Ba2SrCaO4 [P2/m], shear strain of +3.6% between the [100] and [010] directions | DFT-PBEsol (remark: without LO-TO splitting) | highest zone-center phonon frequency 431 cm⁻¹